DFT results

## Zr6CI12 in R-3
r²SCAN+rVV10 results
mean electron effective mass: 1.80 m_e

## BaSbAsO6 in P312
DFT-PBEsol results
mean electron effective mass: 0.44 m_e

## SrPbH2O2ClBr in P3m1
DFT-HSE06 results
mean electron effective mass: 0.51 m_e

## TlVO2(SO4)·3H2O in P21
DFT-r2SCAN results
mean electron effective mass: 5.40 m_e

## Li2MgGeCl6 in R3
DFT-r2SCAN results
mean electron effective mass: 1.70 m_e

## In4GeSb2Se in I-42m
DFT-HSE06 results
remark: doubtful: the gap is so narrow that the bands may be inverted
mean electron effective mass: 0.02 m_e

## Rb2U3O8(TeO3)2 in P-1
DFT-r2SCAN results
mean electron effective mass: 39.00 m_e

## LaGaSe2 in P21/m
DFT-PBEsol results
mean electron effective mass: 0.41 m_e

## FrCuS in Cmcm
DFT-PBEsol results
mean electron effective mass: 0.39 m_e

## ZnF2 in Pa-3
DFT-r2SCAN results
mean electron effective mass: 0.43 m_e

## LN-type ZnTiO3
DFT-r2SCAN results
mean electron effective mass: 3.00 m_e

## Ba2MnTaO6 in I4/mmm
r²SCAN+U results
mean electron effective mass: 0.54 m_e